hexagonal Cr2AlC(0001) grown on tetragonal CuGaTe2(110) was studied in r²SCAN+rVV10 (remark: this method failed a lab check: work of separation), where its ideal work of separation equals 2.48 J m-2.
Within r²SCAN+rVV10, F-43m ZnS(110) on Pmc21 AlInN2(100) [wurtzite (11-20)] is found to have an ideal work of separation of 0.91 J m-2, a shortest interfacial contact distance of 1.96 Å and an interface dipole of 1.16 eV.
P6/mmm SrPd5(0001) on P-3m1 TiSe2(0001) was studied in r²SCAN+rVV10, where its ideal work of separation equals 1.72 J m-2, its shortest interfacial contact distance equals 2.48 Å and its interfacial contact potential equals -1.60 eV.
Cr(110) on Ni2Si(210) (Co2Si structure) was studied in r²SCAN+rVV10, where its ideal work of separation equals 4.32 J m-2, its min(W_sep, 2γ_metal) equals 4.32 J m-2, its wetting angle θ equals 68 ° and its interface spacing equals 1.94 Å.